Computed values

MACE-MPA-0 (machine-learned potential) run on CdZnAl2Ga2O8 (space group C2/m, no. 12) finished: unit cell volume = 303.5 Å³, number of formula units Z = 2
DFT (r2SCAN) run on LiCu2Sn (space group P63/mmc, no. 194) finished: unit cell volume = 119.8 Å³, number of formula units Z = 2
DFT (PBE) run on zinc blende SnGe finished: unit cell volume = 239.8 Å³, number of formula units Z = 4
DFT (r2SCAN) run on Si3O6S (space group P1, no. 1) finished: unit cell volume (40 atoms) = 618.8 Å³, volume per atom = 15.47 Å³
DFT (r2SCAN) run on V3Fe5Zn2 (space group I4/mmm, no. 139) finished: unit cell volume = 275.6 Å³, number of formula units Z = 2
SevenNet-l3i5 (machine-learned potential) run on Sr6AlInO2 (space group Fm-3m, no. 225) finished: unit cell volume = 1141 Å³, number of formula units Z = 4
DFT (r2SCAN) run on NaGeN (space group P63mc, no. 186) finished: unit cell volume (6 atoms) = 84.60 Å³
DFT (PBEsol) run on NdReGe (space group P4/nmm, no. 129) finished: unit cell volume (6 atoms) = 120.9 Å³